ScSbTe₃ (R3m)
functional: HSE06
calculated band gap: 0.93 eV

ordered Cs₀.₅Rb₂.₅Bi (P3m1)
functional: r2SCAN+rVV10
electron mass (in the ab plane): 0.15 m_e
electron mass (along c): 0.10 m_e

VPd₂Cu (P4/mmm)
functional: r²SCAN
resistivity times mean free path, ρλ (in the basal plane): 6.979 10⁻¹⁶ Ω m²
resistivity times mean free path, ρλ (along c): 10.84 10⁻¹⁶ Ω m²

Lu₄Si₃GeO₁₄ (Pm)
functional: PBEsol
calculated smallest direct gap: 4.337 eV

BaGa₄O₇ (Pmn2₁)
functional: r²SCAN
energy above hull: 37 meV/atom
cohesive energy: 5.05 eV/atom
density: 5.13 g/cm³

Ba₆Sn₂N (P2₁/c)
functional: r²SCAN
bulk over shear modulus: 1.29
longitudinal sound speed: 2.78 km/s
transverse sound speed: 1.72 km/s
mean sound speed: 1.89 km/s
Debye temperature: 165 K
minimum lattice thermal conductivity: 0.30 W/(m K)

VMoGaC (P63mc)
functional: r²SCAN
volume: 12.5 Å³/atom

Pt2AgAu (P4mm)
functional: r²SCAN
reflectance (450 nm): 60 %
reflectance (550 nm): 64 %
reflectance (633 nm): 67 %
reflectance (650 nm): 67 %